Simulation summary

r²SCAN with HSE06 band edges predicts that a cadmium/germanium (100) Schottky contact has an electron barrier height of 0.715 eV and a hole barrier height of -0.0621 eV. r2SCAN meta-GGA predicts that BaCu2In [R-3m, rhombohedral] has an average partial charge on barium by Bader partitioning of 1.20 e, an average partial charge on copper by Bader partitioning of -0.45 e and an average partial charge on indium by Bader partitioning of -0.31 e. r2SCAN meta-GGA predicts that TmMgIn [P-62m] has an Im ε_inter at ħω = 3 eV of 13 and an Im ε_inter at ħω = 5 eV of 7.1. r²SCAN+U gives Rb2Ni(SO4)2·6H2O Tutton salt a n(Rb 4p) per atom summed over filled states of 6.0, a Rb 4p-band center vs. VBM (occupied states) of -8.43 eV, a n(Ni 3d) per atom summed over filled states of 8.2, a Ni 3d-band center vs. VBM (occupied states) of -1.80 eV, a n(H 1s) per atom summed over filled states of 0.4 and a H 1s-band center vs. VBM (occupied states) of -7.11 eV. r²SCAN+D3(BJ) predicts that α-WCl6 (applied [1-100]–[11-20] shear of +4.5%) (remark: doubtful) has an electron band mass of 1.13 m0. HSE06 hybrid DFT gives InGa4PSb4 [R3m] a volume per atom of 28.4 Å³ per atom. DFT-LDA predicts that Mg3In2O6 [R3m] (remark: doubtful) has a mh* (harmonic average over directions) of 2.340 m0. r²SCAN+U predicts that KNpCl5 [C2/c, monoclinic] has a magnitude of the Np spin magnetic moment with spin-orbit coupling of 2.70 μB. r2SCAN meta-GGA predicts that BiVS2 [P-1, triclinic] has a d ln M/d ln V of 0.67 and a B of 59.0 GPa. HSE06 hybrid DFT predicts that migration of the Cr interstitial in Cu2O [Pn-3m, cubic] (cuprite, singly positive, unpaired electrons: 5) (remark: The search reached its limit of time before it had tried every likely hop, so a lower path is likelier than usual; In HSE06, in the smaller cell, the end of a hop relaxed to below the form that HSE06's barrier counts from, so that barrier may be too low by about 0.2 eV) has an Em (3D) of 0.59 eV. r2SCAN meta-GGA predicts that the (001) surface of BaPdAs2 [Cmcm] (ending in BaPdAs2 over BaPdAs2) has a direction-averaged surface stress (tensile positive) of 0.9 N/m. r²SCAN+rVV10 predicts that InSbS [C2/m, monoclinic] (T = 300 K) has an a-axis κph within one 100 nm crystallite of 1.1 W/mK, a κL along b in a single 100 nm grain of 6.2 W/mK and a c-axis lattice thermal conductivity of a single 100 nm grain of 1.7 W/mK. r²SCAN+rVV10 gives CsGdTe4 [P4/nbm, tetragonal] an elastic stiffness constant C11 of 59.4 GPa, an elastic stiffness constant C12 of 34.1 GPa, an elastic stiffness constant C13 of 13.5 GPa, an elastic stiffness constant C33 of 43.3 GPa, an elastic stiffness constant C44 of 12.9 GPa and an elastic stiffness constant C66 of 39.0 GPa. PBE0 gives a nearest-neighbor Al_Si–Li_i pair in low quartz (SiO2) (remark: some electrons of Al_Si–Li_i(-2) may be the host's own) a charge-state transition level (0/2-) referenced to the VBM of 8.08 eV. PET-MAD-S 1.6 (machine-learned potential) gives Pb2CdS3 [Cmcm, orthorhombic] a lowest Γ-point phonon frequency excluding acoustic modes (imaginary reported as negative) of -54.01 cm⁻¹. r2SCAN meta-GGA predicts that Nb2AuIn [I4/mmm, tetragonal] has a Nb 4d PDOS at EF (states/eV/Nb atom) of 1.05, an Au 5d PDOS at EF (states/eV/Au atom) of 0.15, an In 5s PDOS at EF (states/eV/In atom) of 0.023 and an In 5p PDOS at EF (states/eV/In atom) of 0.23.